Calculated properties

[RS-DDH+SOC] Ag2AlGaS4 (space group I-4, no. 82): calculated smallest direct gap = 2.868 eV
[r2SCAN] Fr2MoOI5 (space group I4mm, no. 107) (remark: not the ground state): mean electron mass = 1.25 m_e